Computed values

YLu3Zr2P6 (Amm2), -0.75% biaxial strain in the (010) plane by r2SCAN meta-GGA => DOS within ~0.4 eV of EF 0.251 states/eV per atom, energy relative to the unstrained structure 2.049 meV/atom, avg. in-plane stress (+ = tension) -2.239 GPa
Cu2OF2 (#15) by HSE06 hybrid DFT => calculated direct band gap 3.98 eV, ρ_calc 5.29 g/cm³, E_compound − E_competing phases -12 meV/atom
Ca6N3I2Br (#164) by r2SCAN + spin-orbit coupling => magnitude of the valence-band spin splitting 0.00 meV, spin-splitting parameter α of the valence band 0.00 eV Å, energy separation of the spin-split conduction bands 0.00 meV, k-linear conduction-band spin-splitting coefficient 0.00 eV Å
Y4N2S3 (#15) by r2SCAN meta-GGA => ΔEf -2.19 eV per atom
Ba3Ta2S8 (#166) by r2SCAN+rVV10 => bulk-to-shear modulus ratio 2.49, longitudinal speed of sound 3.74 km/s, speed of sound (transverse waves) 1.91 km/s, average speed of sound 2.14 km/s, Debye temperature 211 K, glass limit of κ_lat 0.46 W/(m K)
Na3GaBr4 (#65) by r2SCAN+rVV10 => average volume per atom 27.0 Å³/atom
YPdAgSi2 (#119) by r2SCAN meta-GGA => optical dielectric constant (real part, 633 nm) -1.9, dielectric loss factor ε″ at 633 nm wavelength 14
Ba3Ca4Ag4 (Immm) by r2SCAN meta-GGA => unscreened Drude plasma energy 2.65 eV, lowest principal unscreened plasma frequency 2.50 eV, position of the lowest plasmon resonance 4.51 eV, optical transparency window width ΔE above the plasmon 0.00 eV, −ε1/ε2 at 633 nm 1.4, absorptance averaged over the solar spectrum in the opaque limit 34 %
MgRh2IrGaGe (#62) by r2SCAN meta-GGA => ρ_calc 11.24 g/cm³, E_compound − E_competing phases 47 meV/atom, crystal binding energy relative to isolated atoms 4.99 eV per atom, density of states at the Fermi level 0.35 per eV per atom
Bi4Te3S3 (#166) by PBEsol with spin-orbit coupling => PBEsol+SOC band gap 0.00 eV
Mg2Rh3Sb (#166), (11-20) slab by DFT (PBEsol) => workfunction 4.41 eV
C26H30N4S4 (#2) by r2SCAN+rVV10 => E_above_hull 143 meV/atom, crystal binding energy relative to isolated atoms 4.78 eV per atom, ρ_calc 1.45 g/cm³